| Compound | Symmetry | Case | Method | Electron band mass [m0] |
|---|---|---|---|---|
| Mg2AsH | P21/m | - | DFT-r2SCAN | 0.41 |
| cubic double perovskite Sr2GaTaO6 | - | - | DFT-r2SCAN | 1.50 |
| Rb2TbTmTe4 | P2/m, monoclinic | - | r²SCAN+rVV10 | 0.50 |
| C9H6CrO3 | P21/m, monoclinic | external pressure of 2 GPa | DFT (LDA) | 2.54 |
| Be2Cd3SSe4 | I-4m2 | -1.5% biaxial strain in the (001) plane | OFR2 | 0.14 |
| MnGa2SeS3 | P1, triclinic | - | DFT-r2SCAN | 2.40 |
| AuS2Cl | C2221, orthorhombic | - | rVV10 | 0.39 |
| TiNiSi | F-43m, cubic | - | HSE06 with spin-orbit coupling where it matters, over all directions | 0.69 |